Calculated properties

- TaW2 (Fd-3m): GGA-PBEsol volume of the conventional unit cell 408.9 Å³, number of formula units Z 8
- Bi2In4S9 (P21/m): r2SCAN+rVV10 volume of the conventional unit cell 704.4 Å³, number of atoms in the cell 30
- Ni2AsSe (P-6m2): GGA-PBE volume of the conventional unit cell (4 atoms) 60.16 Å³
- Sb(TeO3)Cl (Pnma): r2SCAN+rVV10 volume of the conventional unit cell (24 atoms) 434.9 Å³